Calculated properties

Compound	Space group	Functional	Wavelength of the reflectance dip [nm]	dip reflectivity R_dip [%]
ZrBi2	I4/mcm	r2SCAN+rVV10	410	54
Sr2Pd4ZnAs3	P-4m2	r2SCAN	410	28
Zr4AuInN2	P-6m2	r2SCAN	520	46
La2Au3Al6	P-62m	r2SCAN	690	45
HfTa2Ir9	P4/mmm	r2SCAN	720	48
Ba3AgAu2	Cmmm	r2SCAN	580	30
YCu2B2C	I4/mmm	r2SCAN	460	38
Mg4AgGa5	P4/mmm	r2SCAN	580	68
BaMgSn	P4/nmm	r2SCAN	430	44
La4ReBr5	C2/m	r2SCAN+rVV10	390	26
CaAl3Ge	I4mm	r2SCAN	690	53
Fe4CoGa2	R-3m	r2SCAN	400	43
La4SbAs3	Pmmm	r2SCAN+rVV10	530	32
ScZrB24	R-3m	r2SCAN	670	14
Ba2SnSbO6	Fm-3m	r2SCAN	560	1